{"compound": "LiBeBi", "space_group": "Pnma", "method": "r²SCAN+rVV10", "crystal density [g cm⁻³]": 6.57, "decomposition energy (negative if stable) [meV/atom]": 206, "atomization energy per atom [eV/atom]": 2.76}
{"compound": "gamma-TiCu", "space_group": "P4/nmm", "method": "DFT-PBEsol", "crystal density [g cm⁻³]": 6.693, "⟨d_NN⟩ [Å]": 2.565, "lattice parameter along the a axis [Å]": 3.079, "unit-cell edge length c [Å]": 5.832, "average nearest-neighbor distance at the 14-coordinate Cu site [Å]": 2.762, "experiment": "a = 3.107, c = 5.919 Å (γ, B11); TiCu (amorphous): density = 6.25 g/cm³"}
{"compound": "kosmochlor (NaCrSi2O6)", "method": "DFT-r2SCAN", "crystal density [g cm⁻³]": 3.59, "decomposition energy (negative if stable) [meV/atom]": -32, "atomization energy per atom [eV/atom]": 5.87, "experiment": "density = 3.6 g/cm³ (kosmochlor, calculated from X-ray cell)"}
{"compound": "V2SnC MAX phase", "space_group": "P63/mmc", "method": "DFT-r2SCAN", "crystal density [g cm⁻³]": 7.16, "decomposition energy (negative if stable) [meV/atom]": 44, "atomization energy per atom [eV/atom]": 5.44, "N(E_F) [per eV per atom]": 0.57}
{"compound": "Sc2ZrAs2Se2", "space_group": "P21/m", "method": "DFT-r2SCAN", "crystal density [g cm⁻³]": 4.97, "decomposition energy (negative if stable) [meV/atom]": 50, "atomization energy per atom [eV/atom]": 5.09, "N(E_F) [per eV per atom]": 0.08}
{"compound": "Li2Al3Si", "space_group": "P-4m2", "method": "DFT-r2SCAN", "crystal density [g cm⁻³]": 1.84, "atomization energy per atom [eV/atom]": 3.18, "N(E_F) [per eV per atom]": 0.204}
{"compound": "CaAl2Si2-type BaCd2As2", "space_group": "P-3m1", "method": "DFT-PBE", "crystal density [g cm⁻³]": 6.03, "decomposition energy (negative if stable) [meV/atom]": -74, "atomization energy per atom [eV/atom]": 2.52}
{"compound": "LuHS", "space_group": "P-6m2", "method": "DFT-r2SCAN", "crystal density [g cm⁻³]": 8.23, "decomposition energy (negative if stable) [meV/atom]": -103, "atomization energy per atom [eV/atom]": 4.91}